Calculations on GaAl₂As₃ (P3m1) with GFN1-xTB (tight binding) yield a unit cell volume of 134.6 Å³ and a number of formula units Z of 1.